With r²SCAN+rVV10, we obtain for C$_{6}$H$_{7}$CdI$_{2}$NO [P-1] a unit-cell volume of 531.0 Å³ and a number of atoms in the cell of 36.

With PBE+U, we obtain for NaScVO$_{4}$ [Pmc2$_{1}$] a unit-cell volume (Z = 4) of 313.3 Å³.

Calculations on GeSi$_{3}$ [C2] with DFT (PBEsol) yield a volume of the unit cell of 351.2 Å³ and a number of formula units Z of 4.

With DFT (PBEsol), we obtain for Cr2TaMoC4 [Cm] a unit-cell volume (32 atoms) of 303.9 Å³ and a volume per atom of 9.496 Å³.

Calculations on TaNbN2 [Pmma] with r²SCAN+SOC yield a conventional cell volume of 84.95 Å³, a number of formula units Z of 2 and a volume per atom of 10.62 Å³.

With PET-OMAD-S (machine-learned potential), we obtain for LaRhGe [I41md] (remark: doubtful: it relaxed to a cell whose proportions differ from the given one's by over 8%) a cell volume V (Z = 4) of 261.4 Å³ and a volume per atom of 21.78 Å³.

With MACE-MPA-0 (machine-learned potential), we obtain for Na$_{4}$CuAgCl$_{6}$ [Cmmm] a unit cell volume (Z = 2) of 530.2 Å³.

Calculations on Bi$_{5}$O$_{7}$F [P-1] with r²SCAN+rVV10 yield a unit cell volume (Z = 2) of 441.5 Å³ and a volume per atom of 16.98 Å³.

Calculations on ScAu$_{5}$ [F-43m] with DFT (PBEsol) yield a volume of the conventional unit cell of 439.5 Å³ and a number of atoms in the cell of 24.

With r²SCAN+rVV10, we obtain for SrZnAsCl [R-3m] a cell volume (hexagonal axes) of 601.2 Å³, a number of atoms in the cell of 24 and a volume per atom of 25.05 Å³.

With HSE06 hybrid DFT, we obtain for VRu5 [Cmmm] a volume of the unit cell (12 atoms) of 159.3 Å³.

Calculations on Nb$_{3}$V$_{5}$Pt [Imm2] with r2SCAN meta-GGA yield a unit cell volume (Z = 2) of 271.8 Å³ and a volume per atom of 15.10 Å³.

With r2SCAN meta-GGA, we obtain for wurtzite-kesterite Ag$_{2}$ZnSiS$_{4}$ a cell volume (Z = 2) of 333.6 Å³.

Calculations on Ba3Sr3Zn2CdGa3 [Imm2] with HSE06 hybrid DFT yield a cell volume (Z = 2) of 791.0 Å³ and a volume per atom of 32.96 Å³.

Calculations on AlGaAs$_{2}$ [Cc] with GFN1-xTB (tight binding) yield a unit cell volume (32 atoms) of 729.5 Å³.

Calculations on NbRhAl2 [P4/mmm] with DFT-LDA yield a unit cell volume (4 atoms) of 57.78 Å³.